Simulation summary

According to DFT-PBEsol, O2 Sc1 Ta1 (R3m) (lattice parameters set to ScTaN2 values) has a density of states N(E) averaged over approximately EF ± 0.2 eV of 0.525 states/eV per atom, a Fermi-surface average of vF of 2.789 10⁵ m/s, an unscreened plasma energy averaged over polarisation directions of 3.711 eV, a ħω_p,ab of 3.746 eV, a bare c-axis plasma frequency ωp,c of 3.639 eV and a direction-averaged ρλ of 13.83 10⁻¹⁶ Ω m².